## Hf3BeB5 (hafnium beryllium boride) (P-62m), (10-10) slab
PBEsol results
γ_surf: 3.8 J m-2

## GaSiO3 (P-31m), (11-20) surface
r2SCAN results
γ_surf: 0.6 J m-2

## BaFeO4 (barium ferrate) (I41/a), (0 0 1) slab
r2SCAN results
γ_surf: 0.4 J m-2

## AcCuTe2 (actinium copper telluride) (P21/c), (0 1 1) slab
r2SCAN+rVV10 results
γ_surf: 0.5 J m-2

## La3InTe2 (lanthanum indium telluride) (Immm), (1 0 3) slab, terminated by La3InTe2 over La3InTe2
r2SCAN+rVV10 results
γ_surf: 0.7 J m-2

## Sc2Ir5SnB2 (scandium iridium tin boride) (P4/mbm), (2 0 1) slab
r2SCAN results
γ_surf: 2.0 J m-2

## intermetallic IrRhPd (10-11) (P-3m1), t_film = 9.2 Å
TM results
remark: doubtful: it includes the strain energy of another functional's geometry
γ_surf: 2.6 J m-2

## HfBeGe (hafnium beryllium germanide) (P-6m2), (11-20) slab
PBEsol results
γ_surf: 2.2 J m-2